Calculated properties

r2SCAN predicts that tetragonal Y2Ag6O2Br7Cl [P4mm] has a volume of the conventional unit cell of 409.9 Å³ and a number of formula units Z of 1. r2SCAN gives orthorhombic ScTi2CuB4 [Pmm2] a volume of the conventional unit cell of 84.24 Å³, a number of atoms in the cell of 8 and a volume per atom of 10.53 Å³. PBEsol gives tetragonal In2GeS [I-42d] a unit cell volume (16 atoms) of 440.1 Å³. MS-B86bl predicts that trigonal Sc3NiZn2 [P-3m1] has a cell volume (Z = 1) of 106.7 Å³. r2SCAN predicts that BaPtC2 [P4/mmm] has a unit cell volume (Z = 1) of 90.24 Å³. PBE gives CrZnSSe [Cm] (remark: not the ground state) a unit cell volume of 174.0 Å³ and a number of atoms in the cell of 8. HSE12s predicts that monoclinic ScMgAg2Au3 [C2] has a unit cell volume (Z = 2) of 261.9 Å³. r2SCAN gives trigonal GaAlN2 [P3m1] a unit cell volume of 43.67 Å³ and a number of formula units Z of 1. r2SCAN gives marcasite-type ruthenium diarsenide [Pnnm] a cell volume V (Z = 2) of 101.3 Å³ and a volume per atom of 16.88 Å³. PBEsol predicts that vanadium dioxide(B) has a conventional cell volume of 265.8 Å³, a number of formula units Z of 8 and a volume per atom of 11.07 Å³. vdW-DF3-opt1 predicts that Cr3Si-type V3Ge has a unit-cell volume of 104.5 Å³ and a number of formula units Z of 2. PW91 predicts that w-boron nitride [P63mc] has a unit-cell volume (4 atoms) of 23.87 Å³.